{"formula": "La2Zr2O7 pyrochlore", "xc": "r²SCAN", "unit cell volume (88 atoms) [Å³]": 1264, "volume per atom [Å³]": 14.36}
{"formula": "WOs2Ir", "sg": "Cmcm", "xc": "r²SCAN", "cell volume V [Å³]": 230.9, "number of formula units Z": 4}
{"formula": "WAl", "sg": "P-6m2", "xc": "EAM (force field)", "remark": "doubtful: it relaxed to a cell whose proportions differ from the given one's by over 8%", "cell volume V (2 atoms) [Å³]": 34.82}
{"formula": "V5S4", "sg": "I4/m, #87", "xc": "DFT-LDA", "cell volume [Å³]": 238.5, "number of atoms in the cell": 18}
{"formula": "LaAuSb", "sg": "P63/mmc", "xc": "r2SCAN+rVV10", "volume of the unit cell [Å³]": 319.8, "number of atoms in the cell": 12}
{"formula": "Bi2O2Te", "sg": "I4/mmm, #139", "xc": "HSE", "unit cell volume [Å³]": 200.8, "number of atoms in the cell": 10}
{"formula": "CuSnSb", "sg": "P3m1, #156", "xc": "DFT-LDA", "unit cell volume [Å³]": 65.84, "number of formula units Z": 1, "volume per atom [Å³]": 21.95}
{"formula": "Cs3SO4Br", "sg": "P-43m, #215", "xc": "SevenNet-0 (machine-learned potential)", "unit cell volume (9 atoms) [Å³]": 261.7}